DFT results

With HSE06+D3, we obtain for chalcopyrite CuAlS2 (space group I-42d) a cell volume of 287.0 Å³ and a number of atoms in the cell of 16.

With r2SCANh, we obtain for orthorhombic O$_{10}$ScTaTi$_2$Zn$_2$ (space group #57) a volume of the unit cell (Z = 4) of 768.6 Å³.

Calculations on hexagonal As$_7$C$_8$SnTa$_{16}$ (space group #187) with DFT (r2SCAN) yield a unit cell volume of 460.2 Å³ and a number of formula units Z of 1.

Calculations on rhombohedral InNb (space group #166) with SevenNet-l3i5 (machine-learned potential) yield a unit cell volume (hexagonal axes) of 369.4 Å³, a number of atoms in the cell of 18 and a volume per atom of 20.52 Å³.

Calculations on orthorhombic Mg$_2$O$_4$Tc (space group #44) with DFT (r2SCAN) yield a volume of the conventional unit cell of 304.6 Å³, a number of formula units Z of 4 and a volume per atom of 10.88 Å³.

Calculations on monoclinic BiIn$_2$SbTe$_6$ (space group #8) with rev-vdW-DF2 yield a volume of the conventional unit cell of 650.1 Å³ and a number of formula units Z of 2.

Calculations on tetragonal CuNiSc$_2$V$_2$ (space group #123) with PET-OMat-S (machine-learned potential) yield a unit cell volume (6 atoms) of 94.86 Å³.

With optB86b-vdW, we obtain for CsDyZnTe3 (space group Cmcm) a unit-cell volume (Z = 4) of 845.5 Å³.

Calculations on HgVBr3 (space group P-1) with r2SCAN+U+rVV10 yield a unit cell volume of 315.3 Å³ and a number of formula units Z of 2.

With DFT (r2SCAN), we obtain for YTc2Si2 (space group I4/mmm) a cell volume (10 atoms) of 170.7 Å³ and a volume per atom of 17.07 Å³.

Calculations on LaNiAl3 (space group Pnma) with DFT (r2SCAN) yield a unit cell volume (Z = 4) of 374.2 Å³ and a volume per atom of 18.71 Å³.

Calculations on monoclinic Ag$_5$Cu (space group #8) with DFT (r2SCAN) yield a volume of the unit cell (Z = 2) of 197.0 Å³.

With r2SCAN+rVV10, we obtain for trigonal Al$_4$N$_3$P (space group #156) (remark: doubtful: the cell may not be fully relaxed) a cell volume V of 287.9 Å³ and a number of atoms in the cell of 16.

Calculations on monoclinic GaKSe$_2$ (space group #15) with DFT (LDA) (remark: doubtful: it relaxed to a cell whose proportions differ from the given one's by over 8%) yield a unit cell volume (Z = 4) of 437.5 Å³.

With MACE-MPA-0 (machine-learned potential), we obtain for WN (space group Pnma) (remark: doubtful) a unit cell volume of 79.55 Å³ and a number of atoms in the cell of 8.

With rev-vdW-DF2, we obtain for orthorhombic Cl$_2$Pt$_2$Te (space group #44) a cell volume of 228.1 Å³ and a number of atoms in the cell of 10.